1. RbGe2Br5 (Ama2): r2SCAN+rVV10 ρ_calc 4.12 g/cm^3, energy relative to the most stable decomposition products 33 meV atom⁻¹, atomization energy per atom 2.97 eV per atom
2. BaLaAgTe3 (Cmcm): r2SCAN meta-GGA ε_inf 7.39, lowest zone-centre optical mode frequency 30 cm-1, ω_max(Γ) with LO–TO splitting 156 cm-1, mean wavenumber of the polar vibrational modes 72 cm-1
3. Pb2Pt3O8 (C2/m): r2SCAN meta-GGA ρ_calc 9.76 g/cm^3, atomization energy per atom 4.33 eV per atom
4. RuZn (P4/nmm): r2SCAN meta-GGA magnetization M 0.00 μB/atom
5. B1 ZnO: DFT (PBEsol) Tr(κL)/3 at 300 K 9.270 W m⁻¹ K⁻¹, average κL at 300 K (isotopically pure) 9.390 W m⁻¹ K⁻¹; vs observed: ZnO (P63mc): thermal conductivity 0.6 W/(cm K), or 60 W/(m K)
6. Mg3BN3 (P4/mmm): r2SCAN meta-GGA ε_inf 4.67
7. Na5Y4Si4O16F (I-4): r2SCAN meta-GGA magnetization M 0.00 μB/atom
8. rutile MgF2: r2SCAN meta-GGA ρ_calc 3.18 g/cm^3, energy relative to the most stable decomposition products -3803 meV atom⁻¹, atomization energy per atom 4.99 eV per atom; vs observed: density 3.177 g/cm³ (sellaite, rutile type, 291 K, X-ray diffraction), cohesive energy 4.91 eV per atom (heats of formation)
9. GaS (R-3m), +2.4% biaxial strain in the (0001) plane, other dimensions held: SevenNet-0+D3(BJ) (machine-learned potential) minimum optical phonon frequency ω_min at the Γ point (imaginary modes negative) 46.60 cm-1
10. AgBiO2 (R-3m): r2SCAN meta-GGA cell volume per atom 18.4 Å³/atom
11. MgPt2ZnSn2 (P-4m2): DFT (PBEsol) ρ_calc 9.95 g/cm^3, total density of states (TDOS) at EF 0.39 per eV per atom
12. AcZn2Ge2 (I4/mmm): r2SCAN+rVV10 cell volume per atom 20.8 Å³/atom
13. Sr3Sb2O2Te4 (C2/m): r2SCAN+rVV10 ρ_calc 5.47 g/cm^3, energy relative to the most stable decomposition products 44 meV atom⁻¹, atomization energy per atom 4.05 eV per atom
14. TaMoO4 (I41md): r2SCAN+U highest magnetic moment on any atom 1.69 μB, Js 0.00 T, FM stabilisation energy against the most favourable competing order -9 meV per magnetic atom
15. Mn4B3 (C2/c): DFT (PBE) magnetization M 0.10 μB/atom
16. γ-TiAl (P4/mmm), -0.8% uniaxial strain along [110]: PET-OMAD-S (machine-learned potential) cell volume per atom 15.7 Å³/atom
17. Hf3TaC4 (Pm-3m): TPSS (remark: doubtful: it includes the strain energy of another functional's geometry) formation energy from the elements -1.04 eV per atom
18. K2(ClF4)(HF2) (P21/c): HSE06 hybrid DFT formation energy from the elements -1.78 eV per atom
19. ZrVC2 (P4/mmm): SevenNet-l3i5 (machine-learned potential) (remark: without LO-TO splitting) highest optical phonon frequency at Γ 619 cm-1
20. pyrite-type PtP2: time-dependent r2SCAN main peak position of the TDDFT energy-loss function 22.8 eV
21. Ge2SiC (P-4m2), -3% biaxial strain in the (001) plane: r2SCAN+rVV10 theoretical Eg 0.00 eV
22. LiHfON (I41md): PBE0 theoretical Eg 4.55 eV
23. CsLiBrCl (P4/nmm): r2SCAN+rVV10 formation energy from the elements -2.07 eV per atom
24. ScF3 (I-4): r2SCAN meta-GGA magnetization M 0.00 μB/atom